First-principles data

Mo2Ti2CN (Pm) by MACE-MPA-0 (machine-learned potential) => unit-cell volume (6 atoms) 73.67 Å³
fluorite-type Al<sub>2</sub>Cu by r²SCAN+rVV10 => unit-cell volume (Z = 4) 187.4 Å³
rock-salt ZrSe by r2SCAN => unit-cell volume (Z = 4) 164.0 Å³, volume per atom 20.50 Å³
monoclinic Ca<sub>2</sub>PtTiO<sub>6</sub> (P2<sub>1</sub>/c) by r²SCAN+rVV10 => unit-cell volume 224.8 Å³, number of atoms in the cell 20
monoclinic Mn<sub>6</sub>O<sub>7</sub>F<sub>5</sub> (C2) by r²SCAN+U => unit-cell volume 386.3 Å³, number of atoms in the cell 36, volume per atom 10.73 Å³
trigonal HfPb<sub>2</sub>O<sub>6</sub> (P-31m) by PBEsol => unit-cell volume 118.6 Å³, number of formula units Z 1, volume per atom 13.18 Å³
Mg2Zr2Al (I4/mmm) by rev-vdW-DF2 => unit-cell volume (Z = 2) 209.0 Å³
CsRbSiH6 (F-43m) by OFR2 => unit-cell volume 556.8 Å³, number of atoms in the cell 36, volume per atom 15.47 Å³
LiNbO3-type ZnTiO3 (R3c) by PBEsol => unit-cell volume (hexagonal axes, 30 atoms) 306.3 Å³
trigonal AlNbCN (P3m1) by MACE-MPA-0 (machine-learned potential) => unit-cell volume 51.40 Å³, number of atoms in the cell 4
RuN (F-43m) by PET-MAD-S 1.6 (machine-learned potential) => unit-cell volume (8 atoms) 92.99 Å³
trigonal BaTa<sub>2</sub>O<sub>6</sub> (P-31m) by HSE06 => unit-cell volume (Z = 1) 141.0 Å³
rock-salt NbN by r²SCAN+rVV10 => unit-cell volume (8 atoms) 87.63 Å³
cubic Sn (Ia-3) by GFN1-xTB (tight binding) => unit-cell volume 479.8 Å³, number of atoms in the cell 16
CrO5Ru (No. 2) by r²SCAN+rVV10 => unit-cell volume 659.7 Å³, number of formula units Z 8
γ-TiCu (P4/nmm) by LDA => unit-cell volume (4 atoms) 52.99 Å³